Computed values

We ran DFT (PBEsol) on Cu4Al3GaO8 (space group C2/m, no. 12) and found that its unit-cell volume is 325.9 Å³ and its number of atoms in the cell is 32.
When Sn2GeSi (space group C2/m) is calculated with r2SCAN meta-GGA, the unit-cell volume is 445.8 Å³, the number of atoms in the cell is 16 and the volume per atom is 27.86 Å³.
We ran OFR2 on AuCuHgSnS4 (space group I-4, no. 82) and found that its unit-cell volume is 359.1 Å³ and its number of atoms in the cell is 16.
When TaNbP2 (space group Imm2, no. 44) is calculated with r2SCAN meta-GGA, the unit-cell volume is 380.3 Å³ and the number of atoms in the cell is 24.
When MgCeRu2P2 (space group P-3m1, no. 164) is calculated with r2SCAN+rVV10, the unit-cell volume is 97.22 Å³ and the number of formula units Z is 1.
We ran r2SCAN+U on Na2NiF5 (space group C2/c, no. 15) and found that its unit-cell volume (32 atoms) is 401.9 Å³.
When ZnSCl (space group P2_1/m, no. 11) is calculated with PBE+D3(BJ), the unit-cell volume is 113.3 Å³ and the number of formula units Z is 2.
When NaLiNb2O6 (space group R3, no. 146) is calculated with DFT (PBE), the unit-cell volume (hexagonal axes, 30 atoms) is 352.8 Å³.
We ran LAK on Ag6InSn (space group P4/mmm, no. 123) and found that its unit-cell volume is 165.4 Å³ and its number of formula units Z is 1.
When Cu2GaAlS4 (space group Fmm2, no. 42) is calculated with DFT (PBEsol), the unit-cell volume (32 atoms) is 580.9 Å³ and the volume per atom is 18.15 Å³.
When sphalerite-type CdSe is calculated with DFT (PBEsol), the unit-cell volume (Z = 4) is 225.9 Å³ and the volume per atom is 28.24 Å³.
We ran r2SCAN+rVV10 on RbCl5 (space group P6_3/mmc, no. 194) and found that its unit-cell volume is 362.2 Å³ and its number of formula units Z is 2.
We ran PBE+D3(BJ) on SnCdTe2 (space group R3m) and found that its unit-cell volume (hexagonal axes, 12 atoms) is 418.5 Å³.
When ZrTiO4 (space group I4_1/a, no. 88) is calculated with PET-MAD-S 1.6+D3(BJ) (machine-learned potential), the unit-cell volume (24 atoms) is 255.3 Å³.
We ran r2SCAN meta-GGA on Na2Mn2Si2O7 (space group C2, no. 5) and found that its unit-cell volume (Z = 2) is 345.5 Å³ and its volume per atom is 13.29 Å³.
We ran HSE06 hybrid DFT on La2Cu (space group P-3m1, no. 164) and found that its unit-cell volume is 92.45 Å³ and its number of formula units Z is 1.
When Be15CrS16 (space group R3m, no. 160) is calculated with r2SCAN meta-GGA, the unit-cell volume (hexagonal axes, 96 atoms) is 1428 Å³ and the volume per atom is 14.88 Å³.
When K4Pd2S5O (space group Cm, no. 8) is calculated with SevenNet-l3i5 (machine-learned potential), the unit-cell volume (Z = 2) is 539.2 Å³.
We ran MACE-MPA-0 (machine-learned potential) on ScCoZn (space group Imma) and found that its unit-cell volume is 179.6 Å³, its number of formula units Z is 4 and its volume per atom is 14.96 Å³.
We ran r2SCAN+rVV10 on Cd4Te3Se (space group Pmm2, no. 25) and found that its unit-cell volume is 263.6 Å³ and its number of formula units Z is 1.
When Cd3HgSTe3 (space group Imm2, no. 44) is calculated with MACE-MPA-0 (machine-learned potential), the unit-cell volume is 1084 Å³ and the number of formula units Z is 4.
We ran PET-OMat-S (machine-learned potential) on RbYS2 (space group P6_3/mmc, no. 194) and found that its unit-cell volume (Z = 2) is 221.1 Å³.
We ran DFT (PBEsol) on SrCoSi6 (space group P4/mmm) and found that its unit-cell volume is 128.5 Å³ and its number of atoms in the cell is 8.
We ran HSE06 hybrid DFT on La3InC (space group Pm-3m, no. 221) and found that its unit-cell volume (5 atoms) is 145.5 Å³.
We ran r2SCAN meta-GGA on Hf2W2SiH5 (space group P4/nmm, no. 129) and found that its unit-cell volume is 196.2 Å³, its number of formula units Z is 2 and its volume per atom is 9.810 Å³.
We ran r2SCAN meta-GGA on PdBr2 (space group R-3m, no. 166) and found that its unit-cell volume (hexagonal axes, 9 atoms) is 239.2 Å³.
When Mg3Si4O10(O2) (space group Cc, no. 9) is calculated with r2SCAN+rVV10, the unit-cell volume is 913.5 Å³ and the number of formula units Z is 4.
When Ti3Zn2In (space group P4/mmm, no. 123) is calculated with HSE06 hybrid DFT, the unit-cell volume is 99.42 Å³ and the number of formula units Z is 1.
We ran DFT (PBEsol) on NaCu2 (space group Fd-3m) and found that its unit-cell volume is 360.2 Å³, its number of formula units Z is 8 and its volume per atom is 15.01 Å³.
When RbPo2 (space group I4/mmm, no. 139) is calculated with r2SCAN+rVV10, the unit-cell volume (6 atoms) is 263.6 Å³.
We ran SevenNet-0 (machine-learned potential) on MgCdZnO3 (space group P3m1, no. 156) and found that its unit-cell volume (Z = 2) is 165.6 Å³.
When Ti5Nb3 (space group P4/mmm, no. 123) is calculated with DFT (PBEsol), the unit-cell volume (Z = 1) is 134.5 Å³.